DFT results

PBEsol predicts that tetragonal ZrTiNi$_{2}$Ge$_{4}$ (#99) (at p = 15 GPa) has a cell volume per atom of 13.7 Å³/atom.
r2SCAN predicts that tetragonal ScGaGe$_{2}$ (#139) has a hyperbolic window width of 0.00 eV and an average interband contribution to Im(ε) in the 800–2500 nm range of 54.
r2SCAN+rVV10 gives a (100)-oriented monoclinic SrBiO$_{3}$ surface a surface energy per unit area of 0.87 J m⁻².
r2SCAN+U gives Li2CaUCl8 (P-1) a magnetic moment per atom of 0.17 μB per atom.
r2SCAN with HSE06 band edges gives a Mg dopant on an Al site (MgAl) in orthorhombic K$_{2}$LiAlP$_{2}$ (#72) (under the most favorable growth conditions for the defect) (remark: further charges may be stable) an E$_{f}$(q = 0, E$_{F}$ = E$_{VBM}$) of 1.15 eV and an E$_{f}$(q = -1, E$_{F}$ = E$_{VBM}$) of 1.16 eV.
r2SCAN+rVV10 with HSE06 band edges gives Fe on Sm's site in NaSmSe2 (R-3m) a ZPL for capture of a valence-band hole (initial charge state -1) of 1.37 eV, a structural relaxation energy after a defect of charge -1 captures a hole of 0.36 eV, a ⟨ħω⟩ (h⁺ capture, initial q = -1) of 20 meV, a lower bound to the Huang-Rhys S factor for hole capture at a centre in charge state -1 of 18.5, a classical barrier for nonradiative hole capture in charge state -1 of 0.71 eV and a PL peak position for radiative hole capture by the -1 charge state of 1.01 eV.
PBEsol predicts that tetragonal ZrVSn (#129) has a DOS within ~0.4 eV of E$_{F}$ of 0.597 states/eV per atom.
r2SCAN predicts that Cu5ZnSi (Cmcm) has a real relative permittivity (n² − k²) at 633 nm of -9.6 and an imaginary part of the dielectric function at 633 nm of 23.
r2SCAN predicts that La3MnSi5 (Fdd2) has a bulk modulus B of 84 GPa.
r2SCAN+rVV10 gives rhombohedral TiSb$_{3}$S$_{8}$ (#166) (600 K) a median MFP of heat-carrying phonons of 32 nm, a median heat-carrier speed of 2.9 km/s and a median phonon scattering time for heat-carrying modes of 13 ps.
r2SCAN gives a (100)-oriented monoclinic Sc$_{2}$Au$_{2}$Zn$_{3}$ surface (#12) (film 8.8 angstroms in thickness) an average nearest-neighbor distance of 2.592 angstrom, a geometric slab thickness excluding atomic radii of 6.705 angstrom and a shortest interatomic contact of 2.481 angstrom.
r2SCAN gives amorphous Zr$_{54}$Cu$_{46}$ (remark: a learned potential made the glass) a Kubo-Greenwood resistivity at 300 K of 171 μΩ-cm.
PBEsol+DMFT predicts that LaRhP (I41md) has a highest long-lived on-site d-electron moment in the paramagnetic (PM) phase of 0.055 μB, a largest instantaneous d-shell moment m$_{inst}$ of 1.181 μB and a ratio of the quasiparticle effective mass to the band mass of 1.062.
r2SCAN predicts that monoclinic MnPd$_{2}$Cd (#10) has an E$_{form}$ of -0.48 eV atom⁻¹.
r2SCAN predicts that V4W3Rh (Pmmm) has a resistivity–mean free path product along the worst axis of 11.4 ×10⁻¹⁶ Ω m².
r2SCAN+rVV10 gives monoclinic Ga3ThBr7 (Cm, No. 8) a main component V$_{zz}$ of the EFG tensor at Th of 8.34 ×10²¹ V/m², an asymmetry parameter of the electric field gradient at Th of 0.57, an absolute value of the nuclear quadrupole coupling constant of thorium of 627 MHz and a highest zero-field quadrupole resonance frequency of the Th nuclei of 178 MHz.
r2SCAN predicts that monoclinic Li$_{2}$PdO$_{3}$ (#12) has a mean Bader atomic volume of lithium of 2.9 Å³, a mean Bader atomic volume of palladium of 10.6 Å³ and a mean Bader atomic volume of oxygen of 12.5 Å³.
r2SCAN gives hexagonal V$_{4}$CoAuC$_{2}$ (#187) a maximum local spin magnetic moment μ$_{spin}$ within a sphere of 1.74 μB.
r2SCAN predicts that orthorhombic Mn$_{3}$Fe$_{5}$ (#25) has an E$_{form}$ of 0.06 eV atom⁻¹.
r2SCAN+DMFT at 600 K with a fixed double counting, paramagnetic gives TbCoIn2 (Pmma) (double counting: fixed, bands: r2scan, kelvin: 600) (remark: 4f levels left out; 4f moments left out) a calculated paramagnetic-phase band gap from dynamical mean-field theory of 0.0 eV, a largest screened local moment along one axis from paramagnetic DMFT of 0.71 μB and a largest DMFT instantaneous on-site magnetic moment (z component) of 1.56 μB.
r2SCAN predicts that cubic Na$_{2}$Mg$_{2}$F$_{7}$ (#227) has an imaginary part of the interband dielectric function at 0.5 eV of 7.3, an imaginary part of the interband dielectric function at 0.75 eV of 1.6, an imaginary part of the interband dielectric function at 1 eV of 0.62, an imaginary part of the interband dielectric function at 1.25 eV of 0.56, an imaginary part of the interband dielectric function at 1.5 eV of 0.27 and an imaginary part of the interband dielectric function at 2 eV of 0.15.
r2SCAN+rVV10 predicts that monoclinic Sc$_{4}$GeTe$_{4}$ (#12) (300 K) has an a-axis κ$_{ph}$ within one 100 nm crystallite of 2.5 W/(m K), a single-grain lattice thermal conductivity κ$_{l}$ (b axis, 100 nm grain) of 4.1 W/(m K) and a κ$_{L}$ ∥ c (within one 100 nm grain) of 2.3 W/(m K).
r2SCAN+rVV10 gives NaNbCl6 (P21/c) an absolute value of the nuclear quadrupole coupling constant of niobium of 10.3 MHz and a highest zero-field quadrupole resonance frequency of the Nb nuclei of 1.71 MHz.
r2SCAN gives LaY2Rh2 (Cmcm) a main component V$_{zz}$ of the EFG tensor at La of -5.48 ×10²¹ V/m², an asymmetry parameter of the electric field gradient at La of 0.22, an absolute value of the nuclear quadrupole coupling constant of lanthanum of 27.3 MHz, a highest zero-field quadrupole resonance frequency of the La nuclei of 5.82 MHz, a main component V$_{zz}$ of the EFG tensor at Y of 6.49 ×10²¹ V/m² and an asymmetry parameter of the electric field gradient at Y of 0.01.